Simulation summary

| Compound | Space group | Method | Average vibrational frequency of the potassium atoms [cm-1] | Average vibrational frequency of the cadmium atoms [cm-1] | Average vibrational frequency of the chlorine atoms [cm-1] |
|---|---|---|---|---|---|
| K4CdCl6 | R-3c | r2SCAN+rVV10 | 111 | 105 | 141 |